Computed values

At the DFT-r2SCAN level, Cu2NaS2 (space group P-3m1) shows a crystal density of 4.19 g cm⁻³, a formation energy ΔE_cp relative to the most competing phases of -12 meV per atom, a cohesive energy E_c of 3.60 eV/atom and a total density of states (TDOS) at E_F of 0.64 per eV per atom.